Computed values

formula; space group; system; theory; mean isomer shift against InSb [mm/s]
Sr2ScAg3Sb4; P-4m2; 121Sb Mössbauer spectrum; r2SCAN+rVV10; -0.04
LaPdPtSb2; P4/nmm, no. 129; Sb-121 Mossbauer data; r2SCAN meta-GGA; 0.83
As2HfSb2Ti3; P3m1, no. 156; Sb-121 Mossbauer data; r2SCAN meta-GGA; 1.23
K2Sb4O7; C2/c; 121Sb Mössbauer spectrum; r2SCAN meta-GGA; -2.22
Ag4AsBa2Sb3; P-4m2, no. 115; Sb-121 Mossbauer data; r2SCAN+rVV10; 0.26
Ba6Ga2Sb; Immm; 121Sb Mössbauer spectrum; r2SCAN meta-GGA; 0.71
Ni4Sb3SnSr2; P-4m2, no. 115; Sb-121 Mossbauer data; r2SCAN meta-GGA; 1.54
La6Sb5Te; C2/m, no. 12; Sb-121 Mossbauer data; r2SCAN+rVV10; 1.11
CsRbCa2Sb2; P4mm; 121Sb Mössbauer spectrum; r2SCAN+rVV10; 1.33
BaNa2Sb2Zn; Pmc2_1, no. 26; Sb-121 Mossbauer data; r2SCAN+rVV10; 0.85